Simulation summary

GGA-PBEsol predicts that AuIrSe<sub>2</sub> (space group R-3m) has a unit cell volume (hexagonal axes) of 262.2 Å³, a number of formula units Z of 3 and a volume per atom of 21.85 Å³.

r²SCAN gives Na2Mg5Al18O32F2 (space group R-3m) a unit cell volume (hexagonal axes, Z = 3) of 1858 Å³.

HSE predicts that β-Ag<sub>2</sub>Te has a unit cell volume (Z = 4) of 280.0 Å³ and a volume per atom of 23.33 Å³.

r²SCAN predicts that Sr2La2Ge2O9 (space group P21/c) has a unit cell volume of 989.4 Å³, a number of atoms in the cell of 60 and a volume per atom of 16.49 Å³.

PET-OMAD-S (machine-learned potential) predicts that BaHOCl (space group Pnma) (remark: doubtful: this method may have relaxed the cell to another structure than the given one) has a unit cell volume of 279.0 Å³, a number of atoms in the cell of 16 and a volume per atom of 17.44 Å³.

r²SCAN+U gives Be<sub>2</sub>CrF<sub>6</sub> (space group C2/m) a unit cell volume (36 atoms) of 495.7 Å³.

GGA-PBE gives LiIr (space group P-6m2) a unit cell volume of 27.06 Å³ and a number of atoms in the cell of 2.

PET-MAD-S 1.6 (machine-learned potential) gives NaAgF<sub>2</sub> (space group P3m1) a unit cell volume (Z = 3) of 160.4 Å³.

rVV10 predicts that VNO<sub>5</sub> (space group P4/nmm) has a unit cell volume of 146.1 Å³ and a number of formula units Z of 2.

r²SCAN+U gives CaCoTeO<sub>5</sub> (space group C2/c) a unit cell volume (32 atoms) of 417.9 Å³.

PET-MAD-S 1.6 (machine-learned potential) gives ScInN<sub>2</sub> (space group P3m1) a unit cell volume of 59.84 Å³ and a number of formula units Z of 1.

GGA-PBEsol gives Mg<sub>5</sub>ZnSe<sub>3</sub>Te<sub>3</sub> (space group P3m1) a unit cell volume of 345.5 Å³, a number of formula units Z of 1 and a volume per atom of 28.79 Å³.

GGA-PBEsol predicts that InGa4N3Bi2 (space group R3m) has a unit cell volume (hexagonal axes) of 546.2 Å³ and a number of atoms in the cell of 30.

r²SCAN+rVV10 predicts that KNbB2O6 (space group Cc) has a unit cell volume of 516.8 Å³, a number of formula units Z of 4 and a volume per atom of 12.92 Å³.

r²SCAN gives BeGa2SiN4 (space group Pmn21) a unit cell volume (16 atoms) of 156.8 Å³.

GGA-PBE gives NaBi<sub>2</sub> (space group Fd-3m) a unit cell volume of 842.5 Å³, a number of formula units Z of 8 and a volume per atom of 35.11 Å³.

r²SCAN gives RuNi<sub>3</sub>Si<sub>8</sub> (space group Pm-3m) a unit cell volume of 161.2 Å³ and a number of formula units Z of 1.

GGA-PBEsol gives CdZn3O4 (space group R-3m) a unit cell volume (hexagonal axes) of 250.8 Å³ and a number of formula units Z of 3.

GGA-PBE gives ZrRuN<sub>2</sub> (space group R-3m) a unit cell volume (hexagonal axes, Z = 3) of 128.3 Å³.

PET-MAD-S 1.6+D3(BJ) (machine-learned potential) gives Fr<sub>4</sub>ZnSb<sub>2</sub> (space group R-3m) a unit cell volume (hexagonal axes, 21 atoms) of 1120 Å³ and a volume per atom of 53.32 Å³.

r²SCAN gives Ti<sub>6</sub>O (space group Cmmm) a unit cell volume of 209.3 Å³, a number of atoms in the cell of 14 and a volume per atom of 14.95 Å³.

HSE predicts that BeAlPTe (space group R3m) has a unit cell volume (hexagonal axes) of 256.6 Å³, a number of atoms in the cell of 12 and a volume per atom of 21.38 Å³.

r²SCAN+rVV10 gives RbKCu<sub>4</sub>P<sub>2</sub> (space group I-4m2) a unit cell volume of 381.4 Å³ and a number of atoms in the cell of 16.

r²SCAN+rVV10 gives Cs<sub>2</sub>YbI<sub>2</sub>Br<sub>2</sub> (space group I4/mmm) a unit cell volume (14 atoms) of 604.0 Å³.

r²SCAN gives ThNiSi (space group I4<sub>1</sub>md) a unit cell volume of 232.9 Å³, a number of atoms in the cell of 12 and a volume per atom of 19.41 Å³.

GGA-PBE predicts that Cu5Zn2 (space group R-3m) has a unit cell volume (hexagonal axes, Z = 3) of 264.4 Å³.

PET-OMat-S (machine-learned potential) predicts that BaSnS<sub>2</sub> (space group P2<sub>1</sub>/c) has a unit cell volume (Z = 4) of 496.1 Å³.

SevenNet-0 (machine-learned potential) predicts that Ca<sub>2</sub>GeO<sub>4</sub> (space group Fddd) has a unit cell volume (56 atoms) of 807.8 Å³ and a volume per atom of 14.43 Å³.

r²SCAN+rVV10 predicts that Ta<sub>2</sub>WMn (space group Pmma) has a unit cell volume of 123.4 Å³ and a number of formula units Z of 2.

r²SCAN+D3(BJ) predicts that C<sub>14</sub>H<sub>12</sub>Ag<sub>2</sub>F<sub>6</sub>N<sub>4</sub>O<sub>4</sub> (space group P-1) has a unit cell volume of 431.6 Å³ and a number of formula units Z of 1.

GGA-PBEsol predicts that Rb2Pd3Se4 (space group Fmmm) has a unit cell volume (36 atoms) of 949.6 Å³ and a volume per atom of 26.38 Å³.

MACE-MPA-0 (machine-learned potential) predicts that CuAl<sub>2</sub> (space group I4/mmm) has a unit cell volume (6 atoms) of 87.59 Å³ and a volume per atom of 14.60 Å³.